Computed values

HSE run on ordered GaSb0.5P0.5 [No. 122] finished: computed minimum direct band gap = 1.58 eV, bandgap calculated with spin–orbit coupling (SOC) = 1.46 eV, mass per unit volume = 5.01 g/cm3, E_hull (compound itself excluded from the hull) = 39 meV atom⁻¹
r2SCAN+U run on Co3NbO8 [No. 9] finished: computed minimum direct band gap = 1.31 eV
r2SCAN+rVV10 run on C26H34Br2N2 [No. 2] finished: computed minimum direct band gap = 3.68 eV
GGA-PBEsol run on Ba2MgB2N4 [No. 122] finished: computed minimum direct band gap = 2.84 eV
HSE run on ilmenite-type CuVO3 [R-3] finished: computed minimum direct band gap = 1.48 eV
HSE run on Cs4MgCl6 [No. 167] finished: computed minimum direct band gap = 6.06 eV
HSE run on InSnF3 [No. 8] finished: computed minimum direct band gap = 3.44 eV
HSE run on LaCdSbO [No. 129] finished: computed minimum direct band gap = 1.45 eV, bandgap calculated with spin–orbit coupling (SOC) = 1.04 eV, computed direct band gap with SOC = 1.21 eV
r2SCAN+rVV10 run on C23H19N3S2 [No. 5] finished: computed minimum direct band gap = 2.77 eV
HSE run on Li3OsCl8 [No. 21] finished: computed minimum direct band gap = 1.48 eV
r²SCAN run on YbAm2NbO6 [No. 14] finished: computed minimum direct band gap = 0.13 eV
HSE run on stannite Cu2BeSnS4 finished: computed minimum direct band gap = 1.29 eV, bandgap calculated with spin–orbit coupling (SOC) = 1.28 eV, mass per unit volume = 4.30 g/cm3, E_hull (compound itself excluded from the hull) = 8 meV atom⁻¹
HSE run on Tl3CuO2 [Pnnm] finished: computed minimum direct band gap = 0.72 eV, bandgap calculated with spin–orbit coupling (SOC) = 0.49 eV, computed direct band gap with SOC = 0.60 eV
HSE run on MgAl2O4 spinel finished: computed minimum direct band gap = 7.24 eV
HSE run on Rb3Pr2PmS6 [No. 12] (remark: 4f levels left out) finished: computed minimum direct band gap = 3.42 eV
HSE run on MgHf(SO4)3 [No. 161] finished: computed minimum direct band gap = 6.73 eV, bandgap calculated with spin–orbit coupling (SOC) = 6.67 eV, computed direct band gap with SOC = 6.67 eV